Task: estimate the DFT-r2SCAN result for the Ca1 La1 Mg1 Zn1(101) surface (P4mm) (Mg-terminated, with Ca beneath).
Answer: E_vac − E_F 3.30 eV

Task: estimate the r2SCAN+rVV10 result for CsBiSnCl6 (P312).
Answer: electron DOS mass m_de 0.95 m_0, N_C (300 K) 2.3e+19 cm⁻³, CB1–CB2 separation 0.56 eV, hole effective mass 17 m_0, density-of-states mass m_d* for holes 15 m_0 and VB effective density of states at 300 K 1.4e+21 cm⁻³

Q: What does r2SCAN with HSE06 band edges give for an Y_Sn center in F7 Sn1 Y1 (P21/c) (at the defect's most favorable μ limit) (remark: further charges may be stable)?
A: The defect formation energy at the valence band maximum (q = -1) is 4.36 eV.

Task: estimate the DFT-PBEsol result for Ni1 Rh1 V2 (Cmcm) (+1% uniaxial deformation along [100]).
Answer: electronic density of states near the Fermi level (within about 0.2 eV) 1.093 states/eV per atom, energy relative to the unstrained structure 0.433 meV/atom and applied uniaxial stress (σ > 0 for tension) 1.309 GPa

Q: What does DFT-r2SCAN give for Ag3 S8 Te1 Y3 (R-3m)?
A: The wavenumber shift per unit pressure of the highest-lying mode is 5.5 cm-1/GPa, the −∂ln ν/∂ln V for the topmost phonon mode is 1.07, the minimum mode Grüneisen parameter γ_min (ω ≥ 50 cm-1) is -0.1 and the bulk modulus is 57 GPa.

Task: estimate the DFT-r2SCAN result for Ca8 In2 Pd1 (C2/m).
Answer: plasma frequency ω_p 2.08 eV, rms electron group velocity at E_F 2.65 ×10⁵ m/s, product of electrical resistivity ρ and carrier mean free path λ 32.6 ×10⁻¹⁶ Ω m², plasma frequency along the direction where it is lowest 1.79 eV, maximum Drude plasma frequency 2.29 eV and figure of merit ρλ along the optimal transport axis 27.5 ×10⁻¹⁶ Ω m²

Q: What does DFT-r2SCAN give for Nb14 Sn1 Ti1 (P4/mmm)?
A: The electric field gradient V_zz at Ti is -1.38 ×10²¹ V/m², the titanium electric field gradient (EFG) asymmetry parameter is 0.00, the absolute value of the nuclear quadrupole coupling constant of titanium is 8.26 MHz, the highest Ti NQR frequency is 1.77 MHz, the electric field gradient V_zz at Sn is -0.93 ×10²¹ V/m² and the tin electric field gradient (EFG) asymmetry parameter is 0.00.

Q: What does r2SCAN+U+rVV10 give for the Li1 Ni2 O4(103) surface (Imma) (remark: may be polar)?
A: The surface energy γ is 1.56 J m-2.

Task: estimate the DFT-r2SCAN result for Ga1 H3 Rb1 (Imm2).
Answer: electron DOS mass m_de 1.4 m_0, N_C (300 K) 4e+19 cm⁻³, CB1–CB2 separation 0.90 eV, hole effective mass 2.2 m_0, density-of-states mass m_d* for holes 9.3 m_0 and VB effective density of states at 300 K 7.1e+20 cm⁻³

Task: estimate the DFT-r2SCAN result for Au3 In4 Rh1 Sr2 (P-4m2).
Answer: absorptive part of the interband relative permittivity at 3 eV 6.6 and absorptive part of the interband relative permittivity at 5 eV 4.8

Task: estimate the DFT-r2SCAN result for the Al6 O1 Si8 Sr13(001) surface (C2/m) (SrO-terminated, with Si beneath and, on the other side, Si-terminated, with Sr beneath).
Answer: γ_avg 0.84 J m-2 and directionally averaged mean tensile surface stress f 0.7 N/m

Task: estimate the r2SCAN with spin–orbit coupling result for Ca3 Se4 Sn1 (Cmmm).
Answer: r2SCAN E_g w/ SOC 1.97 eV

Q: What does r2SCAN+rVV10 give for C10H16Cl2N2O4 (P21/c)?
A: The absolute value of the nuclear quadrupole coupling constant of chlorine is 68.0 MHz and the highest Cl NQR frequency is 34.1 MHz.

Q: What does DFT-r2SCAN give for Ba1 O3 Se1 (P21/m)?
A: The percent change in lattice parameter a per 1% change in volume is 0.25, the axial strain ε_b (%) at a volume strain of 1% is 0.29 and the percent expansion of the c axis for 1% volume expansion is 0.54.

Task: estimate the r2SCAN+rVV10 result for Ba3V2O8(01-12) (R-3m) with a Ca3PN(110) (Pm-3m) overlayer.
Answer: work of separation W_sep 1.14 J m-2, shortest interfacial contact distance 2.28 Å and potential step due to the interface dipole -0.21 eV

Q: What does r2SCAN+rVV10 give for CdSe(10-10) (P63mc) with a SnS2(0001) (P-3m1) overlayer?
A: The work of separation W_sep is 0.20 J m-2, the shortest interfacial contact distance is 3.25 Å and the potential step due to the interface dipole is -0.10 eV.

Task: estimate the PET-OMat-S (machine-learned potential) result for Al5 N4 P1 (I-4m2).
Answer: formation enthalpy -1.12 eV/atom

Q: What does r2SCAN+U give for Fe1 Mn1 O3 (Ibca)?
A: The theoretical E_g^dir is 1.32 eV.

Task: estimate the DFT-r2SCAN result for N2 Pt1 Ti3 (P63/mmc).
Answer: absorptive part of the interband relative permittivity at 0.5 eV 87, absorptive part of the interband relative permittivity at 0.75 eV 66, absorptive part of the interband relative permittivity at 1 eV 48, absorptive part of the interband relative permittivity at 1.25 eV 38, absorptive part of the interband relative permittivity at 1.5 eV 28 and absorptive part of the interband relative permittivity at 2 eV 17

Q: What does r2SCAN with spin–orbit coupling give for C12H16N2O4 (P21/c)?
A: The valence-band spin-splitting energy is 0.00 meV, the k-linear spin-splitting coefficient of the valence band is 0.00 eV Å, the conduction band spin-splitting energy is 0.00 meV and the CB spin-splitting coefficient α is 0.00 eV Å.

Q: What does DFT-r2SCAN give for Ti2Pd8Zn (C2/m)?
A: The absolute value of the nuclear quadrupole coupling constant of zinc is 7.71 MHz and the highest Zn NQR frequency is 2.30 MHz.

Task: estimate the r2SCAN with spin–orbit coupling result for C2H7N4SBr (P-1).
Answer: valence-band spin-splitting energy 0.00 meV, k-linear spin-splitting coefficient of the valence band 0.00 eV Å, conduction band spin-splitting energy 0.00 meV and CB spin-splitting coefficient α 0.00 eV Å

Task: estimate the MACE-MPA-0 (machine-learned potential) result for Co1 Sb2 (I4/mcm).
Answer: elastic constant C44 12.55 GPa, Voigt-Reuss-Hill Poisson ratio ν_VRH 0.390, speed of sound (longitudinal, polycrystalline) 4.118 km s⁻¹, isotropic aggregate V_S 1.747 km s⁻¹ and Debye temperature derived from elastic moduli 218.2 K

Task: estimate the r2SCAN shifted to the HSE06 gap result for La2 Na3 S6 Y1 (C2/m).
Answer: refractive index in the long-wavelength limit 2.20, ε_inf 4.86, refractive index at 589 nm 2.31, Δn (long-wavelength limit) 0.116, birefringence at 589 nm 0.139 and Abbe's number 15

Q: What does DFT-r2SCAN give for wadsleyite (Mg2SiO4) (Imma)?
A: The vibrational Helmholtz free energy at 50 K is 89 meV/atom, the vibrational Helmholtz free energy at 100 K is 88 meV/atom, the vibrational Helmholtz free energy at 200 K is 84 meV/atom, the vibrational Helmholtz free energy at 298 K is 75 meV/atom, the vibrational Helmholtz free energy at 600 K is 14 meV/atom and the vibrational Helmholtz free energy at 1000 K is -120 meV/atom.

Task: estimate the DFT-r2SCAN result for B2 Ba1 Mg1 O5 (P21/c).
Answer: formation enthalpy -2.93 eV/atom

Q: What does DFT-r2SCAN give for Ba2 Se5 V2 (P-1) (remark: the magnetic order is undecided)?
A: The maximum on-site magnetic moment is 1.91 μB, the saturation magnetisation μ_0M_s is 0.17 T and the energy change from FM to the most stable non-FM ordering is 0.0 meV per magnetic atom.

Task: estimate the r2SCAN+rVV10 result for C8H5NO (P21/c).
Answer: ΔE(VB1–VB2) 0.00 eV

Q: What does DFT-r2SCAN give for the (101) surface of ZrNb2C3 (Immm) (ending in ZrC over NbC and, on the other side, ending in NbC over NbC)?
A: The γ_avg is 2.36 J m-2 and the directionally averaged mean tensile surface stress f is 1.0 N/m.

Q: What does DFT-r2SCAN give for LaRuPd2Al4 (R-3m)?
A: The first-neighbor distance r(Ru–Al) is 2.51 Å, the first-neighbor distance r(Pd–Al) is 2.55 Å and the first-neighbor distance r(La–Al) is 3.23 Å.

Task: estimate the MACE-MPA-0 (machine-learned potential) result for Fe2 Ge1 Si1 Y1 (I4mm) (+1.5% isotropic strain within the (001) plane).
Answer: lowest ω_opt(Γ) (< 0 if imaginary) 112.0 cm⁻¹

Q: What does rVV10 give for Bi3 S4 (R-3m)?
A: The average volume per atom is 27.1 Å³ per atom.